First-principles data

compound  space group  method  molar heat capacity at constant volume at 50 K [J/(mol K)]  molar heat capacity at constant volume at 100 K [J/(mol K)]  molar heat capacity at constant volume at 200 K [J/(mol K)]  molar heat capacity at constant volume at 298 K [J/(mol K)]  molar heat capacity at constant volume at 600 K [J/(mol K)]  molar heat capacity at constant volume at 1000 K [J/(mol K)]
Ba2ZnSbAs  P21/m  r2SCAN+rVV10  67.0  101.5  118.0  121.5  124.0  124.5
KSbS2  C2/c  r2SCAN+rVV10  35.2  64.8  87.2  93.6  98.0  99.2
NdTlSe2  R-3m  r2SCAN+rVV10  54.8  82.8  94.8  97.6  99.2  99.6
Ti2CoSr3O9  P-3m1  r2SCAN+U  44  129  243  298  351  366
PuAg3Li2O6  C2/m  r2SCAN  61  120  204  245  283  293
Sc2Pr2BaO7  P42/mnm  r2SCAN  43  113  204  246  283  294
Sc2V3O8  P-1  r2SCAN+U  16  73  182  242  299  315
TlEuMo2O8  P4/nnc  r2SCAN  67  130  197  232  275  289